Calculations on Pt9Sn2Sb [P4/mmm, No. 123] with DFT (r2SCAN) yield a ΔHf of -0.3 eV/atom.